Calculated properties

formula & symmetry & theory & result \\
\hline
SrScIr & P4/nmm & DFT (r2SCAN) & unit cell volume 153.5 Å³; number of atoms in the cell 6 \\
MoV2N & P4/nmm & PET-OMat-S (machine-learned potential) & volume of the unit cell 93.81 Å³; number of atoms in the cell 8 \\
PtMoSe3Te & Pm & DFT (LDA) & cell volume 126.5 Å³; number of atoms in the cell 6 \\
KHg(CN)3 & Cmcm & r²SCAN+rVV10 & volume of the conventional unit cell (32 atoms) 585.0 Å³ \\
Ba3Pb2Nb4O15 & P3m1 & SevenNet-0+D3(BJ) (machine-learned potential) & unit-cell volume (Z = 1) 344.3 Å³; volume per atom 14.35 Å³ \\
NiAs-type PtSn & P63/mmc & DFT-PBE & unit cell volume 83.77 Å³; number of formula units Z 2 \\
Pt2MnGa & Fm-3m & DFT-PBE & cell volume 241.0 Å³; number of formula units Z 4; volume per atom 15.06 Å³ \\
NiTiF8 & C2/m & r²SCAN+rVV10 & unit cell volume 226.6 Å³; number of formula units Z 2 \\
NiCrTe4 & P2/m & r²SCAN+rVV10 & volume of the conventional unit cell 147.3 Å³; number of formula units Z 1 \\
Mg3Cd2ZnS6 & P-4m2 & DFT (r2SCAN) & unit-cell volume (12 atoms) 275.5 Å³ \\
Ag3Sc3ZrS8 & R-3m & DFT (r2SCAN) & cell volume V (hexagonal axes, Z = 3) 927.0 Å³ \\
Ti2GeO6 & C2 & DFT (r2SCAN) & volume of the unit cell (Z = 2) 395.1 Å³; volume per atom 21.95 Å³ \\